With DFT (r2SCAN), we obtain for Os-189 Moessbauer spectrometry of tetragonal Rb2KOsO4 (I4/mmm, tetragonal) an Os isomer shift relative to a ¹⁸⁹Ir source of -3.04 mm/s.
Calculations on Os-189 Moessbauer spectrometry of monoclinic Eu3Os2O10 (C2/m, monoclinic) with DFT (r2SCAN) yield an Os isomer shift relative to a ¹⁸⁹Ir source of -1.20 mm/s.
Calculations on Os-189 Moessbauer spectrometry of orthorhombic Cs2OsBr2F4 (Fmmm, orthorhombic) with r2SCAN+rVV10 yield an Os isomer shift relative to a ¹⁸⁹Ir source of 1.09 mm/s.
Calculations on Os-189 Moessbauer spectrometry of monoclinic Y4OsBr4 (C2/c, monoclinic) with r2SCAN+rVV10 yield an Os isomer shift relative to a ¹⁸⁹Ir source of -1.47 mm/s.